First-principles data

hexagonal CaRh<sub>6</sub>Bi<sub>4</sub> (space group P-6m2) by r2SCAN meta-GGA → states at Fermi level with spin-orbit coupling 0.51 per eV per atom
tetragonal Ba<sub>4</sub>HfTi<sub>3</sub>O<sub>12</sub> (space group I4mm), p-type transport by r2SCAN+SOC → Seebeck coefficient at 300 K (doping 1e+18 per cm³) 643 μV/K, Seebeck coefficient at 300 K (doping 1e+19 per cm³) 445 μV/K, Seebeck coefficient at 300 K (doping 1e+20 per cm³) 252 μV/K, Seebeck coefficient at 300 K (doping 1e+21 per cm³) 86 μV/K
Nb2Mn (space group I4/mmm) by r2SCAN meta-GGA → shear modulus 75 GPa, Young's modulus 202 GPa
orthorhombic ZnGaAlO<sub>4</sub> (space group Imma) by r2SCAN meta-GGA → electrons per atom (filled shells, Zn 3d) 9.9, band centre from the valence band top (filled shells, Zn 3d) -3.79 eV, electrons per atom (filled shells, Ga 4s) 0.5, band centre from the valence band top (filled shells, Ga 4s) -5.49 eV, electrons per atom (filled shells, Ga 4p) 0.7, band centre from the valence band top (filled shells, Ga 4p) -3.54 eV
orthorhombic SrLaCuTe<sub>3</sub> (space group Cmcm) by HSE06 hybrid DFT → theoretical least direct gap 1.69 eV, theoretical band gap with spin-orbit coupling 1.15 eV, theoretical least direct gap with spin-orbit coupling 1.50 eV
orthorhombic BaMg<sub>2</sub>F<sub>7</sub> (space group Cmmm) by HSE06 hybrid DFT → sizes of the largest moments within atomic spheres (F) 0.71 μB
orthorhombic CaFe<sub>2</sub>SiC (space group Cmcm) by r2SCAN meta-GGA → elastic constant (C44) 58.0 GPa, elastic constant (C55) 107 GPa, elastic constant (C66) 78.1 GPa
tetragonal AgCuAl<sub>2</sub>Te<sub>4</sub> (space group I-4), H interstitial, defect formation energy minimized over growth conditions by r2SCAN+rVV10 with HSE06 band edges → formation energy with Fermi level at valence band top (charge +1) 1.19 eV, formation energy with Fermi level at valence band top (charge -1) 2.51 eV, formation energy with Fermi level at valence band top (charge -2) 5.24 eV, formation energy with Fermi level at valence band top (charge -3) 7.19 eV
Ba2GeSb2 (space group C2/m) by r2SCAN+rVV10 → formation energy -0.93 eV per atom
monoclinic Ba<sub>2</sub>CaTc<sub>2</sub>N<sub>6</sub> (space group C2/m) by r2SCAN+SOC → valence spin splitting 0.00 meV, valence spin splitting coefficient α 0.00 eV Å, conduction spin splitting 0.00 meV, conduction spin splitting coefficient α 0.00 eV Å
tetragonal SrMnNiP<sub>2</sub> (space group I-4m2) by r2SCAN+SOC → spin magnetisation 0.39 T
HfZrSi (space group Ima2) by r2SCAN meta-GGA → lowest optical phonon at the zone centre (negative if imaginary) 110.8 cm⁻¹
orthorhombic BaSnOS (space group Pbcm) by r2SCAN+rVV10 → energy above hull 65 meV/atom, cohesive energy 4.82 eV/atom, density 4.88 g/cm³, formation energy with spin-orbit coupling -1.915 eV/atom
praseodymium copper germanide (PrCu2Ge2) (space group I4/mmm) by r2SCAN meta-GGA (remark: metallic, and in good metals electrons carry most of the heat) → bulk over shear modulus 1.74, longitudinal sound speed 4.90 km/s, transverse sound speed 2.80 km/s, mean sound speed 3.11 km/s, Debye temperature 355 K, minimum lattice thermal conductivity 0.86 W/(m K)
rhombohedral ZrCl (space group R-3m) by r2SCAN+rVV10 → formation energy -1.59 eV per atom; vs experimental value: formation enthalpy -63 kcal/mol (single crystal, 298.15 K)
tetragonal ScHf<sub>4</sub>N<sub>4</sub> (space group I4/m) by DFT (PBEsol) → bulk modulus 223 GPa